Computed values

Q: What does HSE06 with spin–orbit coupling give for Y4N2Te2Se [C2/m]?
A: The undoped Seebeck coefficient with scattering by density of states (600 K) is 487 μV/K and the undoped Seebeck coefficient with scattering by density of states (900 K) is 297 μV/K.